crystal, space group, case, functional, band gap by G0W0 from HSE06 [eV], least direct gap within one spin by G0W0 from HSE06 [eV], splitting of the conduction edge between the spins by G0W0 from HSE06 [eV], splitting of the valence edge between the spins by G0W0 from HSE06 [eV]
Ca3NbO6, P21, start: HSE06, G₀W₀@HSE06, 3.06, 3.12, 3.43, 0.10